First-principles data

HSE06+D3(BJ) gives CdI2-type silicon(IV) sulfide (under uniaxial strain of +0.5% in the [11-20] direction) a calculated min. direct gap of 2.863 eV. r2SCAN predicts that SnSiO4 (P312) (+3% biaxial strain in the (0001) plane, other dimensions held) has a calculated min. direct gap of 2.642 eV. HSE06 gives rhombohedral ScIn$_3$AlN$_5$ (R3m, #160) (under uniaxial strain of +2% in the [1-100] direction) a calculated min. direct gap of 1.415 eV, an elastic strain energy of 3.013 meV/atom and a σ (uniaxial, tension positive) of 3.437 GPa. CAM-B3LYP gives rhombohedral CsK$_2$BiF$_6$ (R3, #146) a calculated min. direct gap of 9.215 eV. LAK gives cubic Co$_2$O$_3$ (dicobalt trioxide) (Ia-3, #206) a calculated min. direct gap of 1.260 eV. DSH+SOC gives tetragonal PbO$_2$ (plumbic oxide) (I4/m, #87) (-4.5% strain along the [110] axis, no transverse cell relaxation) a calculated min. direct gap of 2.719 eV. mTASK predicts that trigonal In$_3$AlP$_2$Sb$_2$ (P3m1, #156) has a calculated min. direct gap of 0.214 eV. vdW-DF3-opt2 predicts that triclinic C$_6$H$_{10}$N$_4$O (P-1, #2) has a calculated min. direct gap of 3.892 eV. PBEsol0 predicts that trigonal Hf$_4$SnS$_9$Se (P3m1, #156) (P = 6 GPa) has a calculated min. direct gap of 2.821 eV. HISS gives the (010) surface of Cs2SrSn2Se4 (C2/m) (6.3 Å film) (remark: doubtful: the cells may differ in a second way, such as a distortion that only some of them made, so their differences needn't come from the stated change) a calculated min. direct gap of 2.587 eV. LDA gives a sheet of monoclinic AsSBr (P2$_1$/m, #11) (thickness of 2 layers) a calculated min. direct gap of 1.484 eV. HLE17 predicts that monoclinic TeSe$_3$O$_{12}$ (P2, #3) (strained +4.5% in shear between [001] and [010]) has a calculated min. direct gap of 1.323 eV.